DFT results

tetragonal Sc-Mg-Cu compound Sc₄Mg₃Cu in P4/mmm, No. 123
functional: DFT (r2SCAN)
ratio of the second-greatest to the greatest of the three principal plasma energies: 1
share of sunlight that a flat surface absorbs: 39 %
plasmonic quality −ε1/ε2 at 1550 nm: 0.31
reflectance at 1550 nm: 71 %
contrast of the reflectance between polarisations at 1550 nm: 5 points

cubic W in Im3̄m, No. 229
functional: DFT (r2SCAN)
ratio of the second-greatest to the greatest of the three principal plasma energies: 1
share of sunlight that a flat surface absorbs: 39 %
transmittance of daylight through a film 200 nm thick: 0.00 %
plasmonic quality −ε1/ε2 at 555 nm: 0.00
reflectance at 555 nm: 56 %
contrast of the reflectance between polarisations at 555 nm: 0 points